Calculations on Nd<sub>4</sub>Zr<sub>3</sub>TiO<sub>14</sub> (R-3m) with r2SCAN yield a unit cell volume (hexagonal axes) of 897.6 Å³, a number of atoms in the cell of 66 and a volume per atom of 13.60 Å³.
With PET-OMAD-S (machine-learned potential), we obtain for L10 PdZn (P4/mmm) a conventional cell volume (Z = 1) of 27.37 Å³.
With r2SCAN, we obtain for CaNiRh (P4<sub>1</sub>22) a volume of the conventional unit cell of 194.8 Å³ and a number of atoms in the cell of 12.
With PBEsol, we obtain for scheelite-type LiBiF<sub>4</sub> a unit cell volume (Z = 4) of 312.4 Å³.